Crystal	Symmetry	System	Method	Result
monoclinic Bi5Zr2O12	C2/m, #12	(110) surface plane, outermost layer a half layer of BiO2, subsurface O	r2SCAN	outward relaxation of surface O atoms relative to the slab center -0.10 Å; outward relaxation of surface Bi atoms relative to the slab center -0.10 Å
hexagonal ScZn2	P63/mmc, #194	(10-11) surface plane, outermost layer a half layer of Zn, subsurface ScZn	r2SCAN	outward relaxation of surface Zn atoms relative to the slab center -0.31 Å
BaSr2O3	P-3m1	(10-10) surface, ending in half a plane of BaO over SrO	r2SCAN	outward relaxation of surface Ba atoms relative to the slab center 0.14 Å; outward relaxation of surface O atoms relative to the slab center -0.39 Å
rhombohedral CuCrSe2	R3m, #160	(11-20) surface plane, outermost layer CuCrSe2, subsurface CuCrSe2	r2SCAN	outward relaxation of surface Cu atoms relative to the slab center -0.67 Å; outward relaxation of surface Cr atoms relative to the slab center -0.34 Å; outward relaxation of surface Se atoms relative to the slab center 0.09 Å